DFT results

Q: What does r2SCAN+rVV10 give for SnSbAsSe [R3m]?
A: The field gradient Vzz (Sn) is -15.5 ×10²¹ V/m², the field gradient's asymmetry (Sn) is 0.00, the field gradient Vzz (Sb) is -18.4 ×10²¹ V/m², the field gradient's asymmetry (Sb) is 0.00, the quadrupole coupling size (Sb) is 242 MHz and the highest NQR line (Sb) is 72.5 MHz.

Q: What does DFT (r2SCAN) give for MgIn₂SnN₄ [No. 121] (at the lattice parameters of MgGa₂SnN₄)?
A: The lowest optical phonon at the zone centre (negative if imaginary) is 125.9 cm⁻¹.

Task: estimate the r2SCAN+rVV10 result for Y3NiSn3 [Imm2].
Answer: computed band gap 0.00 eV

Q: What does hybrid DFT (HSE06) give for interstitial F in amorphous Nb2O5 (mean over sites, Fermi level at the valence band's top, against F2 molecules) (remark: this method failed its lab check; a learned potential made the glass)?
A: The formation energy (charge 0) is -0.71 eV and the formation energy (charge -1) is 0.20 eV.

Q: What does r2SCAN+rVV10 give for Sr₂NiPd [No. 160]?
A: The volume is 30.6 Å³ per atom.

Q: What does DFT (r2SCAN) give for VAlAsO [No. 129]?
A: The interband ε2 (0.5 eV) is 8.6, the interband ε2 (0.75 eV) is 7.6, the interband ε2 (1 eV) is 7.6, the interband ε2 (1.25 eV) is 7.5, the interband ε2 (1.5 eV) is 7.9 and the interband ε2 (2 eV) is 15.

Task: estimate the r2SCAN+rVV10 with HSE06 band edges result for Pm3̄m Sr₃BiN(110) deposited on F4̄3m aluminum antimonide (110).
Answer: conduction offset (film less substrate) -0.21 eV

Task: estimate the DFT (r2SCAN) result for Ag₆Ge₂O₇ [No. 4].
Answer: bulk over shear modulus 4.70, longitudinal sound speed 3.55 km/s, transverse sound speed 1.45 km/s, mean sound speed 1.64 km/s, Debye temperature 200 K and minimum lattice thermal conductivity 0.60 W/(m K)

Task: estimate the DFT (r2SCAN) result for Sc₆Au₂CO [No. 225].
Answer: absorption of a small sphere in water (400 to 700 nm) 16 μm²/μm³ and absorption of a small sphere in water (700 to 1350 nm) 7.0 μm²/μm³

Task: estimate the DFT (r2SCAN) result for Na₃Mn₃CrSe₈ [No. 166].
Answer: plasma frequency 1.96 eV, rms Fermi velocity 3.34 ×10⁵ m/s, resistivity times mean free path 47.2 ×10⁻¹⁶ Ω m², lowest plasma frequency 1.14 eV, highest plasma frequency 2.26 eV and resistivity times mean free path along best axis 36.4 ×10⁻¹⁶ Ω m²

Q: What does DFT (r2SCAN) give for CaAgO₂ [No. 51]?
A: The resistivity times mean free path along worst axis is 126 ×10⁻¹⁶ Ω m².

Task: estimate the DFT (PBEsol) result for Ba₃S₂Te [No. 164] (at the lattice parameters of Pb₃S₂Te).
Answer: lowest optical phonon at the zone centre (negative if imaginary) 89.38 cm⁻¹